Simulation summary

We ran DFT (r2SCAN) on Ru2La2B2C (C2/m) and found that its unscreened plasma energy of free electrons is 2.83 eV, its least unscreened plasma energy over polarisations is 1.78 eV, its lowest plasmon is 12.94 eV, its sunlight absorbed by an opaque piece is 52 %, its daylight through a 10 nm film is 31 % and its width of hyperbolic range is 0.00 eV.
When Nb2La3N6 (I4/mmm) is calculated with DFT (r2SCAN), the unscreened plasma energy of free electrons is 2.82 eV, the least unscreened plasma energy over polarisations is 0.46 eV, the lowest plasmon is 12.88 eV, the sunlight absorbed by an opaque piece is 68 %, the daylight through a 10 nm film is 60 % and the width of hyperbolic range is 0.69 eV.
When Nb6InSb (Pm-3) is calculated with DFT (r2SCAN), the unscreened plasma energy of free electrons is 3.38 eV, the sunlight absorbed by an opaque piece is 39 %, the daylight through a 10 nm film is 19 % and the mean interband ε2 from 800 to 2500 nm is 49.
We ran DFT (r2SCAN) on SnAu6CuBa2 (C2/m) and found that its unscreened plasma energy of free electrons is 3.63 eV, its least unscreened plasma energy over polarisations is 2.62 eV, its plasmonic quality −ε1/ε2 at 633 nm is 0.34, its sunlight absorbed by an opaque piece is 40 %, its daylight through a 10 nm film is 33 % and its width of hyperbolic range is 0.00 eV.
When GaIr2La2 (C2/c) is calculated with DFT (r2SCAN), the unscreened plasma energy of free electrons is 2.27 eV, the least unscreened plasma energy over polarisations is 2.21 eV, the lowest plasmon is 12.60 eV, the sunlight absorbed by an opaque piece is 45 %, the daylight through a 10 nm film is 26 % and the width of hyperbolic range is 0.00 eV.
We ran DFT (r2SCAN) on PdLaSi3 (P2/m) and found that its unscreened plasma energy of free electrons is 3.60 eV, its least unscreened plasma energy over polarisations is 2.35 eV, its lowest plasmon is 14.80 eV, its sunlight absorbed by an opaque piece is 47 %, its daylight through a 10 nm film is 26 % and its width of hyperbolic range is 0.00 eV.
We ran DFT (r2SCAN) on Zn3NiMg2 (R-3m) and found that its unscreened plasma energy of free electrons is 5.70 eV, its least unscreened plasma energy over polarisations is 5.34 eV, its lowest plasmon is 12.79 eV, its plasmonic quality −ε1/ε2 at 633 nm is 0.21, its sunlight absorbed by an opaque piece is 33 % and its daylight through a 10 nm film is 16 %.
When ScMg2Au4Zn (R-3m) is calculated with DFT (r2SCAN), the unscreened plasma energy of free electrons is 5.88 eV, the least unscreened plasma energy over polarisations is 5.81 eV, the lowest plasmon is 10.31 eV, the plasmonic quality −ε1/ε2 at 633 nm is 0.88, the sunlight absorbed by an opaque piece is 26 % and the daylight through a 10 nm film is 26 %.
We ran DFT (r2SCAN) on ZnNi2Hf (Fm-3m) and found that its unscreened plasma energy of free electrons is 5.24 eV, its lowest plasmon is 14.77 eV, its sunlight absorbed by an opaque piece is 40 %, its daylight through a 10 nm film is 29 % and its mean interband ε2 from 800 to 2500 nm is 35.
When AlIr2Sr2 (Immm) is calculated with DFT (r2SCAN), the unscreened plasma energy of free electrons is 3.86 eV, the least unscreened plasma energy over polarisations is 2.44 eV, the lowest plasmon is 11.35 eV, the plasmonic quality −ε1/ε2 at 633 nm is 0.02, the sunlight absorbed by an opaque piece is 51 % and the daylight through a 10 nm film is 36 %.
When Zr6CN2 (P-31m) is calculated with DFT (r2SCAN), the unscreened plasma energy of free electrons is 3.08 eV, the lowest plasmon is 16.17 eV, the sunlight absorbed by an opaque piece is 51 %, the daylight through a 10 nm film is 32 %, the width of hyperbolic range is 0.00 eV and the mean interband ε2 from 800 to 2500 nm is 23.
We ran DFT (r2SCAN) on CaPd2Au (R-3m) and found that its unscreened plasma energy of free electrons is 3.64 eV, its least unscreened plasma energy over polarisations is 3.44 eV, its lowest plasmon is 7.85 eV, its plasmonic quality −ε1/ε2 at 633 nm is 0.35, its sunlight absorbed by an opaque piece is 40 % and its daylight through a 10 nm film is 28 %.
When Pt3Si (I4/mcm) is calculated with DFT (r2SCAN), the unscreened plasma energy of free electrons is 2.58 eV, the least unscreened plasma energy over polarisations is 2.25 eV, the lowest plasmon is 18.16 eV, the sunlight absorbed by an opaque piece is 43 %, the daylight through a 10 nm film is 18 % and the width of hyperbolic range is 0.00 eV.
We ran DFT (r2SCAN) on IrBaB (Cmce) and found that its unscreened plasma energy of free electrons is 2.50 eV, its least unscreened plasma energy over polarisations is 1.64 eV, its lowest plasmon is 10.96 eV, its sunlight absorbed by an opaque piece is 53 %, its daylight through a 10 nm film is 34 % and its width of hyperbolic range is 0.00 eV.
When GaNi2Ca2C (Immm) is calculated with DFT (r2SCAN), the unscreened plasma energy of free electrons is 3.89 eV, the least unscreened plasma energy over polarisations is 1.98 eV, the lowest plasmon is 13.63 eV, the sunlight absorbed by an opaque piece is 51 %, the daylight through a 10 nm film is 37 % and the width of hyperbolic range is 0.00 eV.
We ran DFT (r2SCAN) on Y6P2Se3S (C2/m) and found that its unscreened plasma energy of free electrons is 3.79 eV, its least unscreened plasma energy over polarisations is 3.08 eV, its lowest plasmon is 2.13 eV, its width of clear window above plasmon is 0.00 eV, its plasmonic quality −ε1/ε2 at 633 nm is 0.59 and its sunlight absorbed by an opaque piece is 48 %.
When Al3Co4Si (P4/mmm) is calculated with DFT (r2SCAN), the unscreened plasma energy of free electrons is 4.60 eV, the sunlight absorbed by an opaque piece is 49 %, the daylight through a 10 nm film is 34 % and the mean interband ε2 from 800 to 2500 nm is 17.
When SrMgRh4 (F-43m) is calculated with DFT (r2SCAN), the unscreened plasma energy of free electrons is 4.78 eV, the lowest plasmon is 9.59 eV, the plasmonic quality −ε1/ε2 at 633 nm is 1.1, the sunlight absorbed by an opaque piece is 29 %, the daylight through a 10 nm film is 26 % and the mean interband ε2 from 800 to 2500 nm is 57.
When PdCu2Se3 (C2/m) is calculated with DFT (r2SCAN), the unscreened plasma energy of free electrons is 2.79 eV, the least unscreened plasma energy over polarisations is 2.21 eV, the lowest plasmon is 17.85 eV, the plasmonic quality −ε1/ε2 at 633 nm is 0.50, the sunlight absorbed by an opaque piece is 45 % and the daylight through a 10 nm film is 47 %.
When Zn9Au2Sr (I41/amd) is calculated with DFT (r2SCAN), the unscreened plasma energy of free electrons is 4.04 eV, the least unscreened plasma energy over polarisations is 3.24 eV, the lowest plasmon is 11.09 eV, the plasmonic quality −ε1/ε2 at 633 nm is 0.50, the sunlight absorbed by an opaque piece is 30 % and the daylight through a 10 nm film is 17 %.
We ran DFT (r2SCAN) on Nb3Ta2B6 (Cmmm) and found that its unscreened plasma energy of free electrons is 5.11 eV, its least unscreened plasma energy over polarisations is 4.86 eV, its lowest plasmon is 23.36 eV, its plasmonic quality −ε1/ε2 at 633 nm is 0.04, its sunlight absorbed by an opaque piece is 41 % and its daylight through a 10 nm film is 24 %.
When GaMg14Y (P-6m2) is calculated with DFT (r2SCAN), the unscreened plasma energy of free electrons is 4.37 eV, the least unscreened plasma energy over polarisations is 3.25 eV, the lowest plasmon is 11.22 eV, the plasmonic quality −ε1/ε2 at 633 nm is 1.7, the sunlight absorbed by an opaque piece is 17 % and the daylight through a 10 nm film is 22 %.
When PtRh4La2Sb3 (P-4m2) is calculated with DFT (r2SCAN), the unscreened plasma energy of free electrons is 3.26 eV, the least unscreened plasma energy over polarisations is 2.29 eV, the lowest plasmon is 14.21 eV, the plasmonic quality −ε1/ε2 at 633 nm is 0.07, the sunlight absorbed by an opaque piece is 45 % and the daylight through a 10 nm film is 31 %.
We ran DFT (r2SCAN) on ZnAg4 (R-3m) and found that its unscreened plasma energy of free electrons is 8.66 eV, its least unscreened plasma energy over polarisations is 8.60 eV, its lowest plasmon is 7.44 eV, its plasmonic quality −ε1/ε2 at 633 nm is 3.5, its sunlight absorbed by an opaque piece is 12 % and its daylight through a 10 nm film is 41 %.